According to DFT (PBEsol), tetragonal Co₂AgAl₃ intermetallic (P4/mmm) (remark: without LO-TO splitting) has a highest Γ-point phonon frequency of 374 cm^-1. According to r2SCAN + SOC, free holes in monoclinic Cd₂V₂O₇ (cadmium vanadium oxide) (C2/m) has a S (900 K, doping 1e+18 cm⁻³) of 818 μV/K, a S (900 K, doping 1e+19 cm⁻³) of 619 μV/K, a S (900 K, doping 1e+20 cm⁻³) of 422 μV/K and a S (900 K, doping 1e+21 cm⁻³) of 230 μV/K. According to DFT (r2SCAN), tetragonal CaYSn₆ intermetallic (P4/mmm) has an absorption cross section per particle volume (C_abs/V) for a small sphere immersed in water, 400 to 700 nm of 11 μm²/μm³ and an absorption cross section per particle volume (C_abs/V) for a small sphere immersed in water, 700 to 1350 nm of 2.1 μm²/μm³. According to hybrid DFT (HSE06), orthorhombic Al1 As1 Ga6 Sb6 (Imm2) has an average volume per atom of 28.0 A^3/atom.